First-principles data

formula  space group  method  HSE06+SOC band gap [eV]  E_inv (HSE06, negative for inverted bands) [eV]
BiGaCdSe  P63mc  HSE06 with spin-orbit coupling  0.00  -0.72